Calculated properties

PBE gives KY2CuS4 (Cmcm, #63) a conventional cell volume of 737.0 Å³, a number of atoms in the cell of 32 and a volume per atom of 23.03 Å³. r²SCAN+rVV10 gives CsAu2P (P4/nmm, #129) a cell volume V of 227.2 Å³ and a number of formula units Z of 2. r2SCAN predicts that InGa3AsP3 (Amm2, #38) has a unit cell volume (16 atoms) of 355.0 Å³. r2SCAN gives Sr7Al12TaO24Se2 (P1, #1) a conventional cell volume (Z = 1) of 797.6 Å³. PBE gives Mg4Zn3O7 (R3m, #160) a unit cell volume (hexagonal axes) of 413.7 Å³ and a number of atoms in the cell of 42. r2SCAN gives In2AlGa5P6Sb2 (Pm) a cell volume of 380.0 Å³ and a number of formula units Z of 1. r2SCAN gives delafossite AgRhO2 a cell volume (hexagonal axes, 12 atoms) of 153.0 Å³. r²SCAN+rVV10 predicts that K2CuTaSe4 (Fddd, #70) has a cell volume V (64 atoms) of 1822 Å³. r2SCAN gives Sc4Ag2InAl (R-3m) a cell volume (hexagonal axes) of 494.8 Å³, a number of formula units Z of 3 and a volume per atom of 20.62 Å³. PET-MAD-S 1.6 (machine-learned potential) gives Sn3Cd2HgTe6 (P3m1, #156) a unit cell volume of 479.2 Å³ and a number of atoms in the cell of 12. r²SCAN+SOC gives TaMo7 (Im-3m, #229) a unit cell volume (16 atoms) of 254.2 Å³. r2SCAN gives LuV2Fe10 (Immm, #71) a unit cell volume of 344.0 Å³ and a number of atoms in the cell of 26. SevenNet-l3i5+D3(BJ) (machine-learned potential) predicts that InGaSe2 (Pm, #6) has a cell volume V of 432.2 Å³, a number of formula units Z of 4 and a volume per atom of 27.01 Å³. r2SCAN gives Co2Ni (Immm, #71) a cell volume of 63.84 Å³ and a number of atoms in the cell of 6. HSE06 gives FrKNaP (P-3m1, #164) a unit-cell volume of 319.1 Å³ and a number of formula units Z of 2. PBE gives KHgSb (P-6m2, #187) a conventional cell volume of 111.2 Å³, a number of atoms in the cell of 3 and a volume per atom of 37.08 Å³.